Calculated properties

fluorite titanium dioxide (space group Fm-3m, cubic) | SevenNet-0+D3(BJ) (machine-learned potential) | unit-cell volume (Z = 4) 110.2 Å³ | volume per atom 9.182 Å³
tetragonal NbAu6Ni (space group P4/mmm, tetragonal) | DFT-r2SCAN | unit-cell volume (8 atoms) 134.3 Å³
monoclinic ZnCdHgS3 (space group Cc, monoclinic) | DFT-PBEsol | unit-cell volume 548.9 Å³ | number of atoms in the cell 24
tetragonal KTl2TaSe4 (space group I-42m, tetragonal) | DFT-r2SCAN | unit-cell volume 511.3 Å³ | number of atoms in the cell 16
Ag3CuIn4Te8 (space group P-4) | PET-OMat-S+D3(BJ) (machine-learned potential) | unit-cell volume 520.0 Å³ | number of atoms in the cell 16
rhombohedral In3B4P4As3 (space group R3m, rhombohedral) | DFT-r2SCAN | unit-cell volume (hexagonal axes) 756.2 Å³ | number of atoms in the cell 42
LuScGe2O7 (space group C2) | DFT-PBE | unit-cell volume 291.3 Å³ | number of formula units Z 2 | volume per atom 13.24 Å³
tetragonal ordered GaAs0.75Sb0.25 (space group I-42m, tetragonal) | DFT (LDA) | unit-cell volume (16 atoms) 372.9 Å³
hexagonal MgAl2N (space group P63/mmc, hexagonal) | DFT-PBEsol | unit-cell volume 106.8 Å³ | number of atoms in the cell 8
orthorhombic CoTaMo4 (space group Cmmm, orthorhombic) | DFT-r2SCAN | unit-cell volume (Z = 2) 185.4 Å³ | volume per atom 15.45 Å³
orthorhombic PbSnSeTe (space group Pmm2, orthorhombic) | HISS | unit-cell volume (Z = 2) 248.6 Å³
rhombohedral Ti4PdPt3Sn3Si (space group R3m, rhombohedral) | PET-OMAD-S (machine-learned potential) | unit-cell volume (hexagonal axes) 670.8 Å³ | number of formula units Z 3
L12 PdAu3 (space group Pm-3m, cubic) | MS2 | unit-cell volume (Z = 1) 65.08 Å³
Pb3Hf3N8 (space group Imm2) | DFT-PBE | unit-cell volume 412.9 Å³ | number of atoms in the cell 28
monoclinic K2Th2SnTe6 (space group C2/m, monoclinic) | r2SCAN+rVV10 | unit-cell volume 876.9 Å³ | number of atoms in the cell 22
orthorhombic CsI3 (cesium triiodide) (space group Pnma, orthorhombic) | DFT-r2SCAN | unit-cell volume (Z = 4) 799.2 Å³
rhombohedral Hf2Fe3Ir (space group R-3m, rhombohedral) | DFT-r2SCAN | unit-cell volume (hexagonal axes, Z = 3) 273.1 Å³ | volume per atom 15.17 Å³
rhombohedral LiAl2Cr3O6(CO3)2 (space group R-3, rhombohedral) | DFT-r2SCAN | unit-cell volume (hexagonal axes) 563.4 Å³ | number of formula units Z 3
rhombohedral Sc2CS (space group R-3m, rhombohedral) | DFT-r2SCAN | unit-cell volume (hexagonal axes, 12 atoms) 183.1 Å³
V2MoFe (space group F-43m) | DFT-r2SCAN (remark: doubtful) | unit-cell volume 216.5 Å³ | number of atoms in the cell 16
trigonal As2Se3 (arsenic triselenide) (space group P-3m1, trigonal) | MACE-MPA-0+D3(BJ) (machine-learned potential) | unit-cell volume (Z = 1) 115.3 Å³
hexagonal Na2S (sodium sulfide) (space group P-62m, hexagonal) | DFT-r2SCAN | unit-cell volume 188.5 Å³ | number of formula units Z 3 | volume per atom 20.94 Å³
TaMo3 (space group Fm-3m) | r2SCAN+rVV10 | unit-cell volume 257.3 Å³ | number of atoms in the cell 16 | volume per atom 16.08 Å³
trigonal In2GaAs3 (space group P3m1, trigonal) | DFT-r2SCAN | unit-cell volume (6 atoms) 159.6 Å³
triclinic SrAg2SiS3Se (space group P1, triclinic) | DFT-r2SCAN | unit-cell volume (8 atoms) 182.3 Å³
cubic ScZrMn4 (space group F-43m, cubic) | DFT-PBEsol | unit-cell volume (Z = 4) 326.2 Å³
orthorhombic AgCuHgGeSe4 (space group Aem2, orthorhombic) | DFT-PBEsol | unit-cell volume (32 atoms) 782.7 Å³ | volume per atom 24.46 Å³
trigonal ReWS2Se2 (space group P3m1, trigonal) | PBE+D3(BJ) | unit-cell volume (6 atoms) 109.9 Å³
NaMn3O6 (space group C2/m) | DFT-r2SCAN | unit-cell volume 233.8 Å³ | number of atoms in the cell 20 | volume per atom 11.69 Å³
LaIn3 (space group Pm-3m) | BLYP | unit-cell volume 119.5 Å³ | number of formula units Z 1
Co2GaAl4 (space group Cmcm) | DFT-r2SCAN | unit-cell volume (56 atoms) 755.4 Å³
hexagonal WB4 (tungsten tetraboride) (space group P63/mmc, hexagonal) | rev-vdW-DF2 | unit-cell volume (Z = 2) 82.80 Å³ | volume per atom 8.280 Å³